## PtAg$_{4}$Au$_{7}$ (P-1, #2)
r2SCAN results
platinum 5d density of states at the Fermi energy per eV per platinum atom: 0.29
silver 4d density of states at the Fermi energy per eV per silver atom: 0.046
gold 5d density of states at the Fermi energy per eV per gold atom: 0.071

## SmTl$_{3}$ (Pm-3m, #221)
r2SCAN results
samarium 5d density of states at the Fermi energy per eV per samarium atom: 0.68
thallium 6s density of states at the Fermi energy per eV per thallium atom: 0.069
thallium 6p density of states at the Fermi energy per eV per thallium atom: 0.30